Simulation summary

fluorite-type PtAl<sub>2</sub>
functional: EAM (force field)
unit-cell volume: 202.7 Å³
number of formula units Z: 4

gamma0-Li<sub>2</sub>MgSiO<sub>4</sub>
functional: r2SCAN meta-GGA
unit-cell volume (32 atoms): 333.4 Å³
volume per atom: 10.42 Å³

AgInTe<sub>2</sub> (space group C2, #5)
functional: optB88-vdW
unit-cell volume (Z = 2): 285.3 Å³

Ca3La (space group Pm-3m)
functional: PET-OMAD-S (machine-learned potential)
unit-cell volume (4 atoms): 157.8 Å³
volume per atom: 39.45 Å³

BaB<sub>6</sub> (space group Pm-3m, #221)
functional: DFT (PBE)
unit-cell volume: 77.80 Å³
number of formula units Z: 1

Ti<sub>3</sub>MoSi<sub>4</sub> (space group Pmmm, #47)
functional: SOGGA
unit-cell volume (Z = 1): 111.8 Å³
volume per atom: 13.98 Å³

Al<sub>2</sub>BP<sub>3</sub> (space group I-4m2, #119)
functional: PET-OMAD-S (machine-learned potential)
unit-cell volume (12 atoms): 206.6 Å³

CaNi<sub>4</sub>Sb<sub>2</sub> (space group I4/mcm, #140)
functional: r2SCAN meta-GGA
unit-cell volume (Z = 4): 453.0 Å³

MgCoAl<sub>4</sub> (space group Pmma, #51)
functional: r2SCAN meta-GGA
unit-cell volume: 191.6 Å³
number of formula units Z: 2

Mg<sub>4</sub>Zr<sub>4</sub>Pd<sub>7</sub>Pt (space group Cm, #8)
functional: r2SCAN meta-GGA
unit-cell volume (32 atoms): 571.7 Å³

CBr<sub>4</sub> phase II
functional: HSE06+D3(BJ)
unit-cell volume (160 atoms): 4709 Å³

MnCrGa2 (space group Fm-3m)
functional: DFT-LDA
unit-cell volume (Z = 4): 198.9 Å³

Mn5Ir7B3 (space group P2/m)
functional: DFT (PBE)
unit-cell volume: 379.8 Å³
number of formula units Z: 2
volume per atom: 12.66 Å³

Ba<sub>7</sub>RhTa<sub>16</sub>O<sub>48</sub> (space group P-31m, #162)
functional: r²SCANh
unit-cell volume (72 atoms): 1094 Å³

AlBN<sub>2</sub> (space group R3m, #160)
functional: PET-MAD-S 1.6 (machine-learned potential)
unit-cell volume (hexagonal axes, 12 atoms): 97.98 Å³
volume per atom: 8.165 Å³

Nb<sub>3</sub>CN<sub>2</sub> (space group R32, #155)
functional: DFT-LDA
unit-cell volume (hexagonal axes, 18 atoms): 192.1 Å³

Li<sub>2</sub>Co<sub>3</sub>NbO<sub>8</sub> (space group P6<sub>3</sub>mc, #186)
functional: PBE+U
unit-cell volume: 270.2 Å³
number of atoms in the cell: 28
volume per atom: 9.650 Å³

Hg<sub>6</sub>In<sub>5</sub> (space group P4/mmm, #123)
functional: r2SCAN meta-GGA
unit-cell volume: 288.3 Å³
number of formula units Z: 1

SrCa<sub>2</sub>MgGe<sub>2</sub> (space group Pmn2<sub>1</sub>, #31)
functional: DFT (PBE)
unit-cell volume: 351.2 Å³
number of atoms in the cell: 12

CaMgAg5 (space group I-4m2)
functional: PET-OMat-S (machine-learned potential)
unit-cell volume (Z = 2): 285.4 Å³

NbNi<sub>2</sub> (space group P6<sub>3</sub>/mmc, #194)
functional: r2SCAN meta-GGA
unit-cell volume: 152.2 Å³
number of atoms in the cell: 12

KH (space group Fm-3m, #225)
functional: DFT (PBEsol)
unit-cell volume (8 atoms): 176.0 Å³
volume per atom: 22.00 Å³

MnFe4PtNi4 (space group P4mm)
functional: SevenNet-l3i5 (machine-learned potential)
remark: doubtful: it relaxed to a cell whose proportions differ from the given one's by over 8%
unit-cell volume: 118.3 Å³
number of atoms in the cell: 10

HfNbTa<sub>2</sub>Mo<sub>4</sub> (space group P4/mmm, #123)
functional: SevenNet-0 (machine-learned potential)
unit-cell volume (8 atoms): 138.3 Å³

Zr<sub>5</sub>VRu<sub>4</sub> (space group P4/mmm, #123)
functional: MACE-MPA-0 (machine-learned potential)
remark: not the ground state
unit-cell volume: 177.6 Å³
number of atoms in the cell: 10

C18H8N4O2 (space group C2/m)
functional: rVV10
unit-cell volume: 613.9 Å³
number of atoms in the cell: 64

Cd2Hg2SSeTe2 (space group Pmm2)
functional: Stillinger-Weber (force field)
unit-cell volume: 239.1 Å³
number of formula units Z: 1

TaO<sub>2</sub>Br (space group P4/mmm, #123)
functional: SevenNet-0 (machine-learned potential)
unit-cell volume: 78.71 Å³
number of formula units Z: 1

Co<sub>9</sub>Ni<sub>2</sub>Ir (space group P-62m, #189)
functional: HSE06 hybrid DFT
remark: doubtful: the run may have ended in a false, metastable or unconverged electronic or spin state
unit-cell volume: 136.8 Å³
number of atoms in the cell: 12

Sc2Pd2Hg (space group P4mm)
functional: r²SCAN+rVV10
unit-cell volume: 372.4 Å³
number of formula units Z: 4

AgBe6Au11O24 (space group C2/m, monoclinic)
functional: r²SCAN+rVV10
unit-cell volume: 1011 Å³
number of atoms in the cell: 84
volume per atom: 12.04 Å³

YAlO<sub>3</sub> (space group Imma, #74)
functional: r2SCAN meta-GGA
unit-cell volume: 202.4 Å³
number of atoms in the cell: 20